Simulation summary

We ran r2SCAN+rVV10 on cesium tetrachlorozincate in P21/m and found that its volume of the conventional unit cell is 451.2 Å³ and its number of formula units Z is 2. When LiFeSe2 in P3m1 is calculated with r2SCAN+rVV10, the volume of the conventional unit cell is 91.04 Å³ and the number of formula units Z is 1. We ran SevenNet-l3i5 (machine-learned potential) on Na4BaCS in P-6m2 and found that its volume of the conventional unit cell (Z = 1) is 178.7 Å³. When In3AlGa2N6 in P31m is calculated with GGA-PBEsol, the volume of the conventional unit cell (Z = 1) is 158.6 Å³. We ran GGA-PBE on MnSnS2 in C2/m and found that its volume of the conventional unit cell is 166.8 Å³ and its number of formula units Z is 2. When Cd2STe in R3m is calculated with MACE-MPA-0 (machine-learned potential), the volume of the conventional unit cell (hexagonal axes, 12 atoms) is 375.4 Å³ and the volume per atom is 31.29 Å³. When silicon carbide in Cc is calculated with PET-OMAD-S (machine-learned potential), the volume of the conventional unit cell is 257.0 Å³ and the number of atoms in the cell is 24. We ran r2SCAN+rVV10 on Fr2NaTbI6 in Fm-3m and found that its volume of the conventional unit cell is 1792 Å³ and its number of atoms in the cell is 40. We ran r²SCAN on Sr2La4Al6O16(O2) in Pm and found that its volume of the conventional unit cell (30 atoms) is 335.4 Å³. When Cd3Be3S2Se4 in P3m1 is calculated with HSE, the volume of the conventional unit cell is 259.4 Å³ and the number of formula units Z is 1. We ran HSE on Pd2AgS3 in P-3m1 and found that its volume of the conventional unit cell is 224.3 Å³, its number of atoms in the cell is 12 and its volume per atom is 18.69 Å³. We ran r2SCAN+rVV10 on 3R-WS2 in R3m and found that its volume of the conventional unit cell (hexagonal axes, Z = 3) is 162.5 Å³. We ran r2SCANh on GdGa3O6 in R3 and found that its volume of the conventional unit cell (hexagonal axes) is 318.6 Å³, its number of formula units Z is 3 and its volume per atom is 10.62 Å³. We ran PET-OMAD-S+D3(BJ) (machine-learned potential) on LaAlWO6 in P312 and found that its volume of the conventional unit cell (Z = 1) is 115.9 Å³ and its volume per atom is 12.88 Å³. When Ni2VSi in Fm-3m is calculated with r²SCAN, the volume of the conventional unit cell (Z = 4) is 181.0 Å³. When NiAuSn8 in C222 is calculated with GGA-PBEsol, the volume of the conventional unit cell (Z = 2) is 469.7 Å³. When ZrTiB4 in P6/mmm is calculated with r2SCAN+rVV10, the volume of the conventional unit cell (6 atoms) is 56.13 Å³ and the volume per atom is 9.355 Å³. When LiV2ReO9 in P-3m1 is calculated with r²SCAN, the volume of the conventional unit cell is 415.2 Å³, the number of atoms in the cell is 26 and the volume per atom is 15.97 Å³. When Cd3PrBi2 in P-3m1 is calculated with MACE-MPA-0 (machine-learned potential), the volume of the conventional unit cell is 168.8 Å³ and the number of atoms in the cell is 6. When Cd3S2Se in C2/c is calculated with PET-OMAD-S+D3(BJ) (machine-learned potential), the volume of the conventional unit cell is 476.6 Å³ and the number of formula units Z is 4. We ran GGA-PBEsol on CsCl-type MgAu and found that its volume of the conventional unit cell (2 atoms) is 34.67 Å³. When double perovskite barium manganese tungstate is calculated with r²SCAN, the volume of the conventional unit cell (Z = 4) is 552.8 Å³. We ran GGA-PBEsol on NaLiTe2 in P63/mmc and found that its volume of the conventional unit cell is 219.0 Å³, its number of formula units Z is 2 and its volume per atom is 27.37 Å³. We ran HSE on KSrTiOsO6 in Fddd and found that its volume of the conventional unit cell is 1899 Å³ and its number of atoms in the cell is 160.